Computed values

At the r2SCAN+rVV10 level, Bi2OF4 [Cmcm] shows a unit cell volume (28 atoms) of 408.8 Å³.
At the GGA-PBE level, zinc-blende cadmium(II) sulfide [F-43m] shows a unit cell volume of 209.2 Å³, a number of atoms in the cell of 8 and a volume per atom of 26.14 Å³.
At the GGA-PBEsol level, AlGa2BAs4 [R3m] shows a unit cell volume (hexagonal axes) of 489.5 Å³ and a number of atoms in the cell of 24.
At the GGA-PBEsol level, Ti2Pt [I4/mmm] shows a unit cell volume (Z = 2) of 93.07 Å³ and a volume per atom of 15.51 Å³.
At the r²SCAN level, Pt2ErB2C [I4/mmm] shows a unit cell volume (12 atoms) of 152.5 Å³.
At the revPBE level, cotunnite-type strontium dihydride shows a unit cell volume (12 atoms) of 185.3 Å³ and a volume per atom of 15.44 Å³.
At the GGA-PBEsol level, eta-AuSn4 [Ccce] shows a unit cell volume (Z = 4) of 498.1 Å³.
At the GGA-PBEsol level, rock-salt CaSe [Fm-3m] shows a unit cell volume of 202.0 Å³ and a number of atoms in the cell of 8.
According to r2SCANh, yttrium silver indium oxide (Y8AgIn7O24) [P-1] has a unit cell volume of 1034 Å³ and a number of formula units Z of 2.
At the DFT-LDA level, the Ca-Cu compound CaCu5 [P6/mmm] shows a unit cell volume of 83.21 Å³ and a number of formula units Z of 1.
At the SevenNet-0 (machine-learned potential) level, magnesium mercury sulfide (MgHg2S3) [Cc] shows a unit cell volume (Z = 4) of 617.8 Å³.
At the r²SCAN level, the Tb-Zn-Ga compound Tb2Zn2Ga3 [Cmcm] shows a unit cell volume (Z = 4) of 551.6 Å³.
At the DFT-LDA level, NbCdI4 [C2/m] shows a unit cell volume of 375.9 Å³, a number of atoms in the cell of 12 and a volume per atom of 31.33 Å³.
At the GGA-PBEsol level, Pb4TeS3 [Pm-3m] shows a unit cell volume of 222.2 Å³ and a number of atoms in the cell of 8.
At the r2SCAN+U level, HfTiF7 [Amm2] shows a unit cell volume of 269.6 Å³ and a number of atoms in the cell of 18.
At the r²SCAN level, the V-Fe-Pt compound V2FePt3 [C2/m] shows a unit cell volume of 170.5 Å³ and a number of atoms in the cell of 12.
According to r²SCAN, TaNb4Mn5 [P4/mmm] has a unit cell volume (10 atoms) of 141.8 Å³.
According to HSE, the Mn-Fe-Al compound Mn5FeAl3 [Fmm2] (remark: doubtful: a missing or small moment may come from starting with too little spin, or none) has a unit cell volume of 400.4 Å³, a number of formula units Z of 4 and a volume per atom of 11.12 Å³.
At the GGA-PBEsol level, magnesium zinc oxide (MgZnO2) [P3m1] shows a unit cell volume of 94.91 Å³ and a number of formula units Z of 2.
According to r²SCAN, ZnTlAlSe3Te [P1] has a unit cell volume of 195.6 Å³, a number of atoms in the cell of 7 and a volume per atom of 27.95 Å³.
At the PET-MAD-S 1.6 (machine-learned potential) level, AuNa5Br2Cl2 [C2/m] shows a unit cell volume of 490.6 Å³ and a number of atoms in the cell of 20.
According to HSE06+D3, lanthanum(II) fluoride (LaF2) [P63/mmc] has a unit cell volume (Z = 2) of 98.94 Å³.
According to SCAN+rVV10, PdMnSeS3 [Cm] has a unit cell volume (Z = 2) of 230.5 Å³.
According to r2SCAN+rVV10, potassium beryllium phosphide (KBeP) [P63/mmc] has a unit cell volume of 123.3 Å³ and a number of atoms in the cell of 6.